DFT results

According to PET-OMat-S (machine-learned potential), MgO6Sn2Zn (space group R3, rhombohedral) has a unit cell volume (hexagonal axes, 30 atoms) of 355.1 Å³.